According to r²SCAN, the (111) surface of VMnNiPt in Pmmm (ending in VMnNiPt over VMnNiPt) has a specific surface energy of 2.15 J/m².
At the r²SCAN level, the WMo(111) surface in Cmmm shows a specific surface energy of 3.28 J/m².
According to r²SCAN, the (10-2) surface of FeCoGe2 in P21 has a specific surface energy of 1.20 J/m².
According to r²SCAN, the Ca2Mg2AlON3(01-12) surface in P3m1 (remark: may be polar) has a specific surface energy of 1.17 J/m².
According to r²SCAN, the Heusler Ni2TaGa(111) surface (treated as non-magnetic) has a specific surface energy of 2.10 J/m².
According to r²SCAN, the YNiIn2(001) surface in Cmcm (terminated by In over YNi) has a specific surface energy of 1.42 J/m².
At the r2SCAN+rVV10 level, the Hg3Mo8Se16(11-20) surface in R3m (remark: perhaps lowered by a distortion) shows a specific surface energy of 1.41 J/m².
At the r²SCAN level, the ThHf6ZrO16(110) surface in P-42m shows a specific surface energy of 1.12 J/m².
According to GGA-PBEsol, the Mg2GeSiN4(010) surface in Pmn21 (11.4 Å thick layer) has a specific surface energy of 1.46 J/m².
At the GGA-PBEsol level, the Nb3W3Mo2(010) surface in Immm (9.0 Å thick layer) shows a specific surface energy of 3.03 J/m².
According to r²SCAN, the MoMn(211) surface in Pm-3m has a specific surface energy of 2.29 J/m².
According to r²SCAN, the (10-12) surface of V2Re in P-3m1 has a specific surface energy of 3.61 J/m².
At the r²SCAN level, the Mn4N3(001) surface in I4/mmm shows a specific surface energy of 1.12 J/m².
According to r²SCAN, the Mg2TiNbO5N(112) surface in P1 has a specific surface energy of 1.07 J/m².
At the r2SCAN+rVV10 level, the (10-1) surface of Cs10CrO5(N3)5F in P1 (no spin) (remark: perhaps lowered by a distortion) shows a specific surface energy of 0.26 J/m².
At the GGA-PBEsol level, the BaMgAsH(100) surface in P4/nmm (11.0 Å thick layer) shows a specific surface energy of 0.81 J/m².